Computed values

With r²SCAN, we obtain for SrLaPSe [R3m, #160] (biaxial ε$_{∥}$ = -0.8%, (0001) plane) a unit-cell parameter a of 4.328 Å, a lattice parameter c of 21.67 Å, a crystal density of 4.768 g/cm^3, an average nearest-neighbor distance ⟨d$_{NN}$⟩ of 3.030 Å, a d$_{min}$(Se–first shell) of 3.139 Å and a maximum first-shell bond length around selenium of 3.159 Å.